DFT results

| Crystal | Symmetry | Theory | CIELAB lightness | CIELAB red-green coordinate a* | b* | CIELAB chroma C* |
|---|---|---|---|---|---|---|
| In5Ag2Ba | #71 | r2SCAN | 88 | 0.00 | 4 | 4 |
| AuY2Si3 | #69 | r2SCAN | 77 | -1 | 5 | 5 |
| Pt2LaGeSb | #11 | r2SCAN | 72 | 2 | -1 | 2 |
| Sr2RhCu3Ge4 | P-4m2 | r2SCAN | 81 | 1 | 17 | 17 |
| Ga4PdRh3Y2 | #115 | r2SCAN | 77 | 0.00 | -2 | 2 |
| AlIrLa | #57 | r2SCAN | 79 | -2 | 6 | 6 |
| GaIr4La2Si3 | #115 | r2SCAN | 75 | 0.00 | 4 | 4 |
| CoLaGe3 | #107 | r2SCAN | 80 | -1 | 7 | 7 |
| Sc6PN2S3 | C2/m | r2SCAN | 53 | 2 | -4 | 5 |
| AlNi5P | #123 | r2SCAN | 82 | 0.00 | 4 | 4 |
| CaIrPN | P4/nmm | r2SCAN | 58 | 1 | 1 | 2 |
| Au8AgGe2 | #12 | r2SCAN | 86 | 0.00 | 7 | 7 |
| Ni2PrSb2 | #129 | r2SCAN | 77 | -1 | 5 | 5 |
| CoHfLa | #129 | r2SCAN | 78 | 5 | -3 | 6 |
| C12H16AuS8 | #1 | r2SCAN+rVV10 | 45 | -2 | -3 | 4 |
| CaAg4As2 | R-3m | r2SCAN | 76 | -2 | 6 | 6 |